DFT results

crystal; space group; theory; result
Sc3In2N5; I4/mmm; PBEsol; "hole mass (harmonic mean over directions) 0.525 m_e; shear modulus (Hill average) 127.1 GPa; Young's modulus (Hill average) 313.9 GPa; elastic constant C11 391.8 GPa; elastic constant C12 84.14 GPa"
MnCu5; C2/m; r2SCAN; "mean Bader charge (Mn) 0.67 e; mean Bader charge (Cu) -0.13 e"
Cd3Te2Se; Cc; strained cells' levels (r²SCAN, without spin-orbit coupling); electrons' deformation potential 4.8 eV
Ba2ScPuS6; P21/c; r²SCAN+rVV10; sizes of spin moments (with spin-orbit coupling, Pu) 3.18 μB